DFT results

* rock-salt YS [Fm-3m, No. 225]: GGA-PBEsol unit cell volume (Z = 4) 162.4 Å³
* Hf<sub>3</sub>ZnN [Pm-3m, No. 221]: HSE cell volume (5 atoms) 84.00 Å³
* HfTi<sub>3</sub>S<sub>7</sub>O [Amm2, No. 38]: SevenNet-l3i5 (machine-learned potential) unit cell volume (Z = 2) 468.7 Å³
* Y<sub>3</sub>In<sub>4</sub>Al<sub>2</sub> [C2/m, No. 12]: r²SCAN+SOC conventional cell volume 425.8 Å³, number of atoms in the cell 18, volume per atom 23.66 Å³
* K2Ge2O5 [R3]: r²SCAN unit cell volume (hexagonal axes, Z = 6) 976.3 Å³
* wurtzite BeO: r²SCAN cell volume (Z = 2) 27.51 Å³
* CsRbV<sub>2</sub>As<sub>4</sub> [F-43m, No. 216]: HSE12s unit-cell volume 1130 Å³, number of formula units Z 4, volume per atom 35.32 Å³
* PtMo<sub>2</sub>Si<sub>2</sub> [C2/m, No. 12]: r²SCAN unit cell volume (Z = 4) 291.2 Å³
* Ba4In6O13 [Iba2]: HSE unit cell volume (92 atoms) 1447 Å³
* InAl [Cmmm, No. 65]: LDA unit cell volume 84.34 Å³, number of formula units Z 2
* C<sub>10</sub>F<sub>8</sub> [P2<sub>1</sub>/c, No. 14]: PET-OMat-S+D3(BJ) (machine-learned potential) volume of the unit cell 470.6 Å³, number of atoms in the cell 36
* RbSn2AsBr2 [P-6m2]: PET-OMat-S (machine-learned potential) volume of the unit cell 200.6 Å³, number of formula units Z 1
* BaSrZn<sub>2</sub>SiGa [P3m1, No. 156]: HSE unit cell volume (Z = 1) 161.5 Å³, volume per atom 26.92 Å³
* In<sub>4</sub>NPAs<sub>2</sub> [Pmm2, No. 25]: GAM volume of the conventional unit cell (8 atoms) 205.4 Å³, volume per atom 25.68 Å³
* RbZnInCl<sub>6</sub> [P312, No. 149]: r²SCAN cell volume V (Z = 1) 266.3 Å³
* ScRuZn<sub>2</sub> [Fm-3m, No. 225]: MACE-MPA-0 (machine-learned potential) unit cell volume (Z = 4) 245.7 Å³, volume per atom 15.36 Å³
* Li<sub>6</sub>FeO<sub>4</sub> [P4<sub>2</sub>/nmc, No. 137]: r²SCAN+U volume of the conventional unit cell (22 atoms) 198.9 Å³
* AgAu<sub>5</sub>Zn<sub>2</sub> [I4/mmm, No. 139]: SOGGA volume of the unit cell (16 atoms) 255.1 Å³, volume per atom 15.94 Å³
* Sn<sub>2</sub>Pb<sub>4</sub>C<sub>3</sub>Ge<sub>3</sub> [P3m1, No. 156]: rev-vdW-DF2 volume of the conventional unit cell 283.3 Å³, number of formula units Z 1
* ordered AlAs<sub>0.75</sub>P<sub>0.25</sub> [P-43m, No. 215]: GFN1-xTB (tight binding) volume of the conventional unit cell (8 atoms) 172.3 Å³
* Sr<sub>2</sub>CaSnO [P4/mmm, No. 123]: GGA-PBEsol conventional cell volume (Z = 1) 125.1 Å³, volume per atom 25.01 Å³
* Bi<sub>2</sub>O<sub>2</sub>Se [I4/mmm, No. 139]: r²SCAN+rVV10 cell volume V (Z = 2) 183.4 Å³
* V<sub>3</sub>CoN [Cmcm, No. 63]: r²SCAN unit cell volume 221.2 Å³, number of formula units Z 4
* LiMg2 [P-6m2]: GGA-PBEsol unit cell volume (6 atoms) 128.4 Å³
* Gd<sub>3</sub>GaO<sub>6</sub> [R3, No. 146]: r²SCAN unit cell volume (hexagonal axes) 405.9 Å³, number of atoms in the cell 30
* La5PSe4 [I4/mmm]: r²SCAN+rVV10 volume of the conventional unit cell (20 atoms) 559.6 Å³
* Ni<sub>2</sub>SiO<sub>4</sub> [Pnma, No. 62]: HSE unit cell volume 283.9 Å³, number of formula units Z 4
* Zn<sub>3</sub>Ti<sub>2</sub>O<sub>7</sub> [Cmc2<sub>1</sub>, No. 36]: r²SCAN unit cell volume (48 atoms) 489.1 Å³
* RbAg<sub>2</sub>ICl<sub>6</sub> [P1, No. 1]: r²SCAN+rVV10 unit-cell volume 280.7 Å³, number of formula units Z 1
* CuHg<sub>2</sub>AlS<sub>4</sub> [I-4, No. 82]: HSE volume of the conventional unit cell 351.4 Å³, number of formula units Z 2, volume per atom 21.96 Å³
* TlPbIBr<sub>2</sub> [Cmc2<sub>1</sub>, No. 36]: AM05 volume of the unit cell (20 atoms) 745.6 Å³, volume per atom 37.28 Å³
* CGe<sub>5</sub>Si<sub>2</sub> [Pmm2, No. 25]: GFN1-xTB (tight binding) conventional cell volume 160.4 Å³, number of formula units Z 1, volume per atom 20.05 Å³